DFT results

At the r²SCAN level, Mg4Se3S [Pm-3m] shows a first-neighbor distance r(Mg–S) of 2.70 Å and a first-neighbor distance r(Mg–Se) of 2.70 Å.
According to r²SCAN, Cu3Au3Ga2 [R32] has a first-neighbor distance r(Cu–Au) of 2.47 Å and a first-neighbor distance r(Cu–Ga) of 2.68 Å.
According to r²SCAN, Sr<sub>3</sub>MgSiN<sub>4</sub> [Pnna, No. 52] has a first-neighbor distance r(Si–N) of 1.78 Å, a first-neighbor distance r(Mg–N) of 2.07 Å and a first-neighbor distance r(Sr–N) of 2.57 Å.
According to r²SCAN, Ba<sub>2</sub>UOsO<sub>8</sub> [P-1, No. 2] has a first-neighbor distance r(Os–O) of 1.78 Å, a first-neighbor distance r(U–O) of 1.91 Å and a first-neighbor distance r(Ba–O) of 2.61 Å.
According to r²SCAN, Fe<sub>5</sub>Pd<sub>6</sub>Au [Immm, No. 71] has a first-neighbor distance r(Fe–Pd) of 2.60 Å, a first-neighbor distance r(Fe–Fe) of 2.66 Å and a first-neighbor distance r(Pd–Au) of 2.76 Å.
At the r²SCAN level, Zr<sub>2</sub>Rh<sub>4</sub>In<sub>3</sub> [C2/m, No. 12] shows a first-neighbor distance r(Zr–Rh) of 2.76 Å and a first-neighbor distance r(Rh–In) of 2.78 Å.
At the r²SCAN level, Sr<sub>3</sub>PtZn<sub>3</sub> [C2/m, No. 12] shows a first-neighbor distance r(Pt–Zn) of 2.59 Å, a first-neighbor distance r(Zn–Zn) of 2.64 Å and a first-neighbor distance r(Sr–Zn) of 3.16 Å.
According to r²SCAN, Ba3Ag4Sn8 [C2/m] has a first-neighbor distance r(Ag–Sn) of 2.75 Å, a first-neighbor distance r(Ba–Sn) of 3.56 Å and a first-neighbor distance r(Ba–Ag) of 3.68 Å.